DFT results

tetragonal Al3Pd4La2Si (P-4m2, #115), +1.6% (100) biaxial strain by r2SCAN+SOC (remark: doubtful) -> D(E) averaged from about 0.2 eV below to about 0.2 eV above E_F 0.584 states/eV per atom
rhombohedral Pd4W (R-3m, #166) by HSE12s -> D(E) averaged from about 0.2 eV below to about 0.2 eV above E_F 0.823 states/eV per atom
InCuSb (F-43m) by r2SCAN meta-GGA (remark: doubtful) -> D(E) averaged from about 0.2 eV below to about 0.2 eV above E_F 0.396 states/eV per atom, mean magnitude of the group velocity on the Fermi surface 10.25 10⁵ m/s
A15 PtCr3 by WC -> D(E) averaged from about 0.2 eV below to about 0.2 eV above E_F 1.494 states/eV per atom
trigonal Al2Ni3PdTi2 (P3m1, #156), uniaxial ε_[1-100] = +2%, ε_⊥ = 0 by DFT (PBEsol) -> D(E) averaged from about 0.2 eV below to about 0.2 eV above E_F 0.723 states/eV per atom, strain energy 4.225 meV/atom, σ_uniaxial (tensile > 0) 5.094 GPa
tetragonal Au2YBa (P4/mmm, #123), fixed BaCaAu2 cell by HSE06 hybrid DFT (remark: doubtful) -> D(E) averaged from about 0.2 eV below to about 0.2 eV above E_F 0.747 states/eV per atom, mean magnitude of the group velocity on the Fermi surface 5.028 10⁵ m/s
orthorhombic Pd5Rh (Cmmm, #65) by HSE06 hybrid DFT -> D(E) averaged from about 0.2 eV below to about 0.2 eV above E_F 1.194 states/eV per atom
tetragonal RuZr4 (I4/m, #87) by HSEsol -> D(E) averaged from about 0.2 eV below to about 0.2 eV above E_F 0.877 states/eV per atom
tetragonal AlZn2Ti5 (I4/mmm, #139) by optB88-vdW -> D(E) averaged from about 0.2 eV below to about 0.2 eV above E_F 1.056 states/eV per atom
rhombohedral FeBiO3 (R3m, #160) by DFT-LDA -> D(E) averaged from about 0.2 eV below to about 0.2 eV above E_F 0.864 states/eV per atom, spin polarisation of the electronic states near the Fermi level -62.25 %, highest spin moment of any atom 3.172 μ_B [measured: FeBiO3 (perovskite, R3c): ordered moment 3.7 μB (for Fe, neutron diffraction)]
orthorhombic AlCuAg2 (Pmmm, #47) by AM05 -> D(E) averaged from about 0.2 eV below to about 0.2 eV above E_F 0.276 states/eV per atom, mean magnitude of the group velocity on the Fermi surface 11.09 10⁵ m/s
hexagonal InPt2Gd (P6_3/mmc, #194) by HSE06 hybrid DFT -> D(E) averaged from about 0.2 eV below to about 0.2 eV above E_F 0.430 states/eV per atom, spin polarisation of the electronic states near the Fermi level 7.02 %, highest spin moment of any atom 7.124 μ_B
tetragonal Ni4FeMn3 (P4/mmm, #123) by HSE06 hybrid DFT -> D(E) averaged from about 0.2 eV below to about 0.2 eV above E_F 0.217 states/eV per atom, spin polarisation of the electronic states near the Fermi level 2.55 %, highest spin moment of any atom 3.967 μ_B
trigonal SnInSe3 (P-31m, #162) by PBEsol+D3(BJ) -> D(E) averaged from about 0.2 eV below to about 0.2 eV above E_F 0.057 states/eV per atom
δ-Al3Pd2, -2% uniaxial deformation along [1-100] by r2SCAN meta-GGA -> D(E) averaged from about 0.2 eV below to about 0.2 eV above E_F 0.213 states/eV per atom, strain energy 3.810 meV/atom, σ_uniaxial (tensile > 0) -3.869 GPa
tetragonal Cu2NiTi (P4/nmm, #129) by r2SCAN meta-GGA -> D(E) averaged from about 0.2 eV below to about 0.2 eV above E_F 0.463 states/eV per atom